Ga2 Mg1 N4 Si1 [I-42m, tetragonal] by r2SCAN meta-GGA -> min. optical phonon freq. at Γ (imag. as negative) 213.0 cm-1, average linear CTE at room temperature 3.408 ppm/°C, thermodynamic Grüneisen parameter γth at room temperature 0.809, isobaric heat capacity Cp at room temperature 130.40 J/(mol K), entropy at 298.15 K 106.48 J/(mol K)
Ni7 Rh3 [C2/m, monoclinic] by PBEsol+DMFT -> γel 85.90 mJ/(mol K²)